Simulation summary

| crystal | space group | system | method | remark | result | lab value |
|---|---|---|---|---|---|---|
| CdIrZn2 | I-4m2 | - | PET-OMat-S (machine-learned potential) | - | B0 134 GPa | - |
| LuRhF₇ | P2₁ | - | DFT-r2SCAN | - | mean Lu Bader volume 11.2 Å³; mean Rh Bader volume 10.5 Å³; mean F Bader volume 13.9 Å³ | - |
| Cd2B2O5 | P-1 | C on O's site, site 2i at 0.27 0.7 0.06, in the growth that favours it most | r2SCAN with HSE06 band edges | - | defect formation energy E^f for a mid-gap Fermi level 5.05 eV | - |
| brownmillerite-type Sr₂MnAlO₅ | - | - | r2SCAN+U | - | modulus of elasticity in shear 63.9 GPa; tensile modulus 165 GPa; Poisson's ratio ν 0.29; D_calc 4.75 g/cm3; B 129 GPa; universal anisotropy index A^U 0.40 | - |
| BaSrAuGe3 | Fmmm | - | DFT-r2SCAN | - | modulus of elasticity in shear 37.4 GPa; tensile modulus 91.6 GPa; Poisson's ratio ν 0.22; D_calc 6.67 g/cm3; B 53.9 GPa; universal anisotropy index A^U 0.42 | - |
| LaMg₃Ga₂ | C2/m | - | DFT-r2SCAN | - | Vzz at the La nucleus 4.70 ×10²¹ V/m²; quadrupole asymmetry parameter for lanthanum 0.03; magnitude of the La quadrupole coupling constant 23.4 MHz; highest zero-field quadrupole resonance frequency of the La nuclei 5.01 MHz | - |
| Y₆ZnSb₂ | P6̄2m | - | r2SCAN+rVV10 | - | normalized volume derivative of the magnetic moment, (V/M)(dM/dV) 0.28; B 62.5 GPa | - |
| LaSbAs2 | Cm | - | r2SCAN+rVV10 | - | D_calc 6.48 g/cm3; ΔE vs. competing phases 22 meV per atom; cohesive energy (E_coh) 4.20 eV/atom; N(EF) 0.01 per eV per atom | - |
| CaSnIrO₆ | P3̄1c | T = 600 K | DFT-r2SCAN | - | 50% thermal conductivity accumulation frequency at 100 nm grain size 75 1/cm; 90% thermal conductivity accumulation frequency at 100 nm grain size 181 1/cm | - |
| Mn₉Fe₄Ga₁₁ | Cmmm | - | DFT-r2SCAN | - | atomic volume 14 Å3/atom | - |
| Sn₅Se₃Te₂ | C2/m | in the Pb₅Se₃Te₂ lattice | DFT-HSE06 | - | theoretical E_gap 0.2 eV | - |
| TiSnO₄ | P4̄2₁m | temperature: 900, bands: hse06, carriers: holes, doping: 19 | AMSET without the carriers' screening of phonons (r2SCAN's bands fitted to HSE06's, with spin-orbit coupling) | - | hole mobility at 900 K (AMSET) 1 cm²/Vs; AMSET-calculated p-type mobility at 900 K along the axis with the second-highest mobility 1 cm²/Vs; POP share of the total hole scattering rate at 900 K (pure crystal) 100 %; 1/τ_POP (holes, pure crystal, 900 K) 745.8 per ps; hole mobility at p = 10¹⁹ cm⁻³ and 900 K (AMSET) 1 cm²/Vs; AMSET electrical conductivity at 900 K for a hole concentration of 10¹⁹ cm⁻³ 2 S/cm | - |
| SbSeS₅ | P1 | - | r2SCAN+rVV10 | - | B0 9 GPa | - |
| Ba2BiSb3S8 | Cm | - | rev-vdW-DF2 | - | me* 0.32 m_e | - |
| ThIrAl(101̄0) surface | P6̄2m | outermost layer Th, subsurface Ir | DFT-r2SCAN | - | mean of the two principal surface stresses (tension positive) 1.7 N/m | - |
| LaPt₄CuGa₂ | R3̄m | - | DFT-PBEsol | - | heat of formation -0.7 eV/atom | - |
| tetragonal Ru2Si3 | P-4c2 | holes | HSE06 + SOC | - | Seebeck coefficient (1e+18 cm⁻³ doping, 900 K) 475 μV K⁻¹; Seebeck coefficient (1e+19 cm⁻³ doping, 900 K) 347 μV K⁻¹; Seebeck coefficient (1e+20 cm⁻³ doping, 900 K) 177 μV K⁻¹; Seebeck coefficient (1e+21 cm⁻³ doping, 900 K) 88 μV K⁻¹ | - |
| In2GaAl2As5 | Imm2 | - | DFT-r2SCAN | - | directional harmonic mean hole mass ⟨1/mh*⟩⁻¹ 0.158 m_e | - |
| cubic BAs | F4̄3m | - | DFT-r2SCAN | - | B0 141 GPa | bulk modulus = 142 GPa (cubic, single crystal) |
| BaCr₂As₂ | I4/mmm | - | DFT-r2SCAN | - | mean CLTE (100 K) 11.7 ppm/°C; mean CLTE (200 K) 14.8 ppm/°C; mean CLTE (300 K) 15.7 ppm/°C; mean CLTE (400 K) 16.1 ppm/°C; mean CLTE (500 K) 16.3 ppm/°C; mean CLTE (700 K) 16.6 ppm/°C | - |
| NaPS₂ | C2/c | - | revPBE0 | - | theoretical direct band gap 2.879 eV | - |
| CoNi₄Fe₃ | I4/mmm | - | DFT-PBEsol | doubtful | heat of formation -0.1 eV/atom | - |
| ScPd2Ga | Cmcm | - | DFT-r2SCAN | doubtful: it includes the strain energy of another functional's geometry | heat of formation -0.9 eV/atom | - |
| ilmenite-type TiSnO₃ | R3̄ | vacancy on the titanium sublattice, defect formation energy minimized over growth conditions | r2SCAN+rVV10 with HSE06 band edges | further charges may be stable | formation energy E_f of the defect with charge 0 for a Fermi level at the top of the valence band 6.15 eV; formation energy E_f of the defect with charge -1 for a Fermi level at the top of the valence band 6.16 eV; formation energy E_f of the defect with charge -2 for a Fermi level at the top of the valence band 6.22 eV; formation energy E_f of the defect with charge -3 for a Fermi level at the top of the valence band 6.35 eV; formation energy E_f of the defect with charge -4 for a Fermi level at the top of the valence band 6.58 eV | - |